When KMgTiBr6 (Cc, no. 9) is calculated with r²SCAN+U+rVV10, the unit cell volume is 1124 Å³ and the number of atoms in the cell is 36. When CsKFe2S4 (C2, no. 5) is calculated with r2SCAN meta-GGA, the conventional cell volume is 845.1 Å³ and the number of formula units Z is 4. We ran DFT (PBEsol) on Ba2MgS2Cl2 (I4/mmm, no. 139) and found that its unit cell volume (14 atoms) is 376.4 Å³. We ran r²SCAN+rVV10 on Sr3GaP3 (Cmce, no. 64) and found that its unit cell volume is 1481 Å³, its number of atoms in the cell is 56 and its volume per atom is 26.44 Å³.